Computed values

Calculations on Zn9GaAl2 in P4/mmm with r²SCAN yield an imaginary dielectric function ε2 (interband only) at 0.5 eV of 124, an imaginary dielectric function ε2 (interband only) at 0.75 eV of 33, an imaginary dielectric function ε2 (interband only) at 1 eV of 14, an imaginary dielectric function ε2 (interband only) at 1.25 eV of 7.8, an imaginary dielectric function ε2 (interband only) at 1.5 eV of 5.0 and an imaginary dielectric function ε2 (interband only) at 2 eV of 5.9.